Simulation summary

Task: estimate the r2SCAN+rVV10 result for monolayer ZrS2 on a Mg(0001) electrode.
Answer: unrelaxed separation energy per unit area 1.040 J m-2, interlayer distance 2.143 angstrom, work function Φ of the contact 3.753 eV and ΔE_vac on adding the sheet 1.448 eV